formula, space group, theory, formation enthalpy [eV/atom], experiment
orthorhombic Ba8RhPd2Pt, Cmmm, r²SCAN, -0.46, -
KSbO3-type Bi3Ir3O11, -, r²SCAN, -1.10, -
calcite calcium carbonate, -, revPBE+D3, -2.27, "formation enthalpy -1207 kJ/mol, or -2.502 eV/atom (trigonal)"
orthorhombic AlGeI, Cmcm, r2SCAN+rVV10, -0.30, -
orthorhombic K2CrOF5, Cmcm, r2SCAN+U, -2.74, -
ThO2, Fm-3m, "MACE-MPA-0 (a learned potential that was trained on PBE), at its own relaxed structure and not DFT's", -3.83, "formation enthalpy -292 kcal/mol, or -4.22 eV/atom (fluorite)"
tetragonal CuCd2ScTe4, I-42m, HSE, -0.70, -
tetragonal La2ScSi2, P4/mbm, r²SCAN, -0.75, -